Calculated properties

With PET-OMat-S (machine-learned potential), we obtain for NbAs in I4₁md a unit-cell volume (8 atoms) of 143.0 Å³ and a volume per atom of 17.87 Å³. With PET-MAD-S 1.6 (machine-learned potential), we obtain for CuZr in Cm a unit cell volume of 279.2 Å³ and a number of formula units Z of 8. Calculations on NaAlSnO₄ in I4̄ with DFT-r2SCAN yield a unit cell volume (14 atoms) of 217.3 Å³ and a volume per atom of 15.52 Å³. Calculations on Sr4SO3 in Pm-3m with DFT-PBE yield a unit cell volume of 165.5 Å³ and a number of formula units Z of 1. Calculations on BaAuZn₂Ga in Fmm2 with MACE-MPA-0 (machine-learned potential) (remark: doubtful) yield a unit cell volume of 462.6 Å³, a number of atoms in the cell of 20 and a volume per atom of 23.13 Å³. With HSEsol, we obtain for Li3BO3 in P21/c a volume of the conventional unit cell (Z = 4) of 235.8 Å³. With DFT-r2SCAN, we obtain for NiAlGe in F4̄3m a unit-cell volume of 174.7 Å³ and a number of formula units Z of 4. Calculations on Al₃GaTe₂Se₂ in C2 with MACE-MPA-0 (machine-learned potential) yield a unit cell volume (16 atoms) of 447.7 Å³ and a volume per atom of 27.98 Å³.